We ran HSE on CaMn3O6 (space group #36) and found that its theoretical bandgap E_g for a single spin orientation is 4.75 eV.

We ran r²SCAN on CaMgZnGa (space group #216) and found that its unscreened free-carrier plasma energy ħω_p is 6.20 eV, its lowest-energy plasmon is 12.62 eV, its threshold photon energy ħω_ib for interband absorption is 0.37 eV, its plasmonic quality factor −ε_1/ε_2 at 633 nm is 1.2, its absorptance averaged over the solar spectrum in the opaque limit is 26 % and its visible light transmittance of a 10 nm film is 26 %.

When the (110) surface of Hf4CoAg (space group P4/mmm) (8.9 Å film) is calculated with r²SCAN, the density of states within about 0.2 eV of the Fermi energy is 0.736 states/eV per atom, the spin polarization P close to the Fermi level is 5.40 % and the largest local spin magnetic moment μ_spin is 1.218 Bohr magnetons.

We ran r²SCAN on NbCr2P (space group #63) and found that its bulk modulus K is 149 GPa.